{"compound": "AmO2", "space_group": "I41/amd", "method": "PBEsol", "volume of the unit cell (Z = 4) [Å³]": 198.9}
{"compound": "rhombohedral Ti3V3MoCo", "space_group": "R-3", "method": "r2SCAN", "volume of the unit cell (hexagonal axes) [Å³]": 687.8, "number of formula units Z": 6, "volume per atom [Å³]": 14.33}
{"compound": "orthorhombic SrCa2GeI2", "space_group": "F222", "method": "r²SCAN+rVV10", "volume of the unit cell [Å³]": 3293, "number of atoms in the cell": 96, "volume per atom [Å³]": 34.30}
{"compound": "tetragonal Fe5Pd", "space_group": "P4/nmm", "method": "r2SCAN", "volume of the unit cell [Å³]": 296.9, "number of formula units Z": 4}
{"compound": "Li3Ca4OsN4", "space_group": "Cmmm", "method": "PBEsol", "volume of the unit cell [Å³]": 370.3, "number of formula units Z": 2}
{"compound": "SnSi2O6", "space_group": "C222", "method": "PW91", "volume of the unit cell (Z = 2) [Å³]": 299.2, "volume per atom [Å³]": 16.62}
{"compound": "triclinic MgZr4N6", "space_group": "P-1", "method": "HSE06", "volume of the unit cell [Å³]": 279.8, "number of atoms in the cell": 22, "volume per atom [Å³]": 12.72}
{"compound": "monoclinic Ca3Fe9O16", "space_group": "Cm", "method": "r²SCAN+U", "volume of the unit cell (Z = 2) [Å³]": 666.4}
{"compound": "hexagonal Mg2ZnTe3", "space_group": "P6_3/mcm", "method": "r2SCAN", "volume of the unit cell [Å³]": 332.7, "number of formula units Z": 2}
{"compound": "Zr5Ta3C7", "space_group": "Cm", "method": "PBE", "volume of the unit cell (30 atoms) [Å³]": 390.6, "volume per atom [Å³]": 13.02}
{"compound": "hexagonal Xe", "space_group": "P6_3/mmc", "method": "rVV10", "remark": "doubtful: two programs disagree under rVV10", "volume of the unit cell (2 atoms) [Å³]": 108.8}
{"compound": "monoclinic PbSe2O6", "space_group": "P2_1/c", "method": "PBEsol+D3(BJ)", "volume of the unit cell (Z = 2) [Å³]": 279.1}
{"compound": "rhombohedral Ir3Au2", "space_group": "R-3m", "method": "PBEsol", "volume of the unit cell (hexagonal axes) [Å³]": 227.3, "number of atoms in the cell": 15}
{"compound": "orthorhombic Nb6MoCo", "space_group": "Pmmm", "method": "r2SCAN", "volume of the unit cell [Å³]": 133.7, "number of atoms in the cell": 8}
{"compound": "tetragonal Hf2CuGe2", "space_group": "P4/mbm", "method": "r2SCAN", "volume of the unit cell (Z = 2) [Å³]": 169.0}
{"compound": "TaW4Ru", "space_group": "P-3m1", "method": "rMS-RPBEl", "volume of the unit cell [Å³]": 94.50, "number of formula units Z": 1, "volume per atom [Å³]": 15.75}